Simulation summary

crystal & space group & theory & remark & result \\
\hline
rhombohedral PtCu & No. 166 & MEAM (force field) & - & unit cell volume (hexagonal axes) 164.9 Å³; number of formula units Z 6 \\
orthorhombic VOBr & No. 59 & r2SCAN+U+rVV10 & - & unit cell volume 108.2 Å³; number of formula units Z 2; volume per atom 18.03 Å³ \\
Nb4Pt & Fmmm & r2SCAN+D3(BJ) & - & unit cell volume (Z = 4) 341.7 Å³ \\
Zr3Sn3N8 & R3 & PET-OMAD-S (machine-learned potential) & - & unit cell volume (hexagonal axes) 644.3 Å³; number of formula units Z 3 \\
Rb4SiS4 & P42/nmc & r2SCAN+rVV10 & - & unit cell volume (18 atoms) 557.5 Å³ \\
monoclinic Mn$_{2}$V$_{3}$O$_{8}$ & No. 12 & HSE & - & unit cell volume 284.2 Å³; number of atoms in the cell 26 \\
tetragonal Ni$_{2}$Pd$_{5}$ & No. 139 & r²SCAN & - & unit cell volume (14 atoms) 192.5 Å³; volume per atom 13.75 Å³ \\
monoclinic GaAl$_{4}$P$_{2}$N$_{3}$ & No. 5 & r²SCAN & - & unit cell volume (20 atoms) 276.9 Å³; volume per atom 13.85 Å³ \\
Mg2SnO4 & Pbam & rigid-ion Morse (force field) & - & unit cell volume 156.4 Å³; number of formula units Z 2 \\
tetragonal TiNi$_{2}$Al & No. 123 & GGA-PBEsol & - & unit cell volume 50.29 Å³; number of formula units Z 1 \\
Mg4Hg11CrSe16 & I-42m & r2SCAN+rVV10 & - & unit cell volume (Z = 2) 1780 Å³ \\
rhombohedral In$_{2}$NP & No. 160 & PBE+D3(BJ) & - & unit cell volume (hexagonal axes) 247.4 Å³; number of formula units Z 3 \\
orthorhombic SiSn & No. 44 & WC & - & unit cell volume 226.3 Å³; number of atoms in the cell 8 \\
hexagonal Pd$_{2}$TiNiGe$_{2}$ & No. 187 & PET-OMat-S (machine-learned potential) & - & unit cell volume 88.68 Å³; number of atoms in the cell 6 \\
orthorhombic BaCaTi$_{2}$O$_{6}$ & No. 25 & rigid-ion Morse (force field) & doubtful & unit cell volume 121.1 Å³; number of formula units Z 1 \\
rhombohedral CrMnF$_{6}$ & No. 148 & GGA-PBEsol & - & unit cell volume (hexagonal axes, 24 atoms) 289.0 Å³ \\
AgZn3InS5 & C2221 & r2SCAN+rVV10 & - & unit cell volume (Z = 4) 846.0 Å³; volume per atom 21.15 Å³ \\
monoclinic GaBr$_{2}$ & No. 8 & DFT-LDA & - & unit cell volume (12 atoms) 354.5 Å³; volume per atom 29.54 Å³ \\
rhombohedral LiGeTe$_{2}$ & No. 166 & r2SCAN+rVV10 & - & unit cell volume (hexagonal axes) 294.5 Å³; number of formula units Z 3 \\
Ce3UO8 & R-3m & r2SCAN+U & - & unit cell volume (hexagonal axes) 488.5 Å³; number of formula units Z 3 \\
Nb2Mo2O11 & C2 & r2SCAN+rVV10 & - & unit cell volume 420.0 Å³; number of atoms in the cell 30 \\
cubic Ca$_{6}$VS$_{8}$ & No. 225 & GGA-PBEsol & - & unit cell volume 1365 Å³; number of atoms in the cell 60 \\
monoclinic HgAuSCl & No. 11 & r2SCAN+D3 & - & unit cell volume 206.8 Å³; number of formula units Z 2 \\
orthorhombic V$_{2}$GeSn & No. 25 & SOGGA11 & - & unit cell volume 161.3 Å³; number of atoms in the cell 8 \\
tetragonal OsB & No. 109 & r2SCAN+D3(BJ)-ATM & - & unit cell volume 82.53 Å³; number of formula units Z 4 \\
orthorhombic Hf$_{3}$B$_{3}$C & No. 63 & r2SCAN+rVV10 & - & unit cell volume 321.7 Å³; number of atoms in the cell 28 \\
LaIn4 & Cmmm & r²SCAN & - & unit cell volume 539.2 Å³; number of atoms in the cell 20 \\
NiRu7Si12 & C222 & GGA-PBEsol & - & unit cell volume 539.4 Å³; number of formula units Z 2; volume per atom 13.49 Å³ \\
tetragonal Cu$_{5}$Au$_{3}$Te & No. 129 & r²SCAN & - & unit cell volume 276.5 Å³; number of atoms in the cell 18 \\
triclinic ZnMoO$_{4}$ & No. 2 & r2SCANh & - & unit cell volume 514.8 Å³; number of atoms in the cell 36; volume per atom 14.30 Å³ \\
rhombohedral Y$_{2}$Pd$_{6}$B & No. 166 & r²SCAN & - & unit cell volume (hexagonal axes) 436.9 Å³; number of atoms in the cell 27; volume per atom 16.18 Å³ \\
V4NiPt5 & P4/mmm & r²SCAN & - & unit cell volume (10 atoms) 139.3 Å³ \\